DFT results

r²SCAN+rVV10 predicts that CsRbCa2P2 in P4mm, No. 99 has a n(Cs 5p) per atom summed over filled states of 6.0, a cesium 5p band centre (filled states only, valence band top at zero) of -9.17 eV, a n(Rb 4p) per atom summed over filled states of 6.0, a rubidium 4p band centre (filled states only, valence band top at zero) of -11.94 eV, a n(P 3p) per atom summed over filled states of 4.9 and a phosphorus 3p band centre (filled states only, valence band top at zero) of -0.62 eV. r²SCAN gives Na2CeWN4 in Pmn2_1, No. 31 a n(N 2p) per atom summed over filled states of 4.1 and a nitrogen 2p band centre (filled states only, valence band top at zero) of -2.09 eV.